r²SCAN predicts that Ba2Au3Sn4Bi (P-4m2, no. 115) has a Poisson's ratio ν of 0.37, a mass density of 9.14 g cm⁻³ and a bulk modulus of elasticity of 59.1 GPa.

r²SCAN gives Sr2YPd4Sn3 (P-4m2, no. 115) a Poisson's ratio ν of 0.39, a mass density of 7.23 g cm⁻³ and a bulk modulus of elasticity of 76.5 GPa.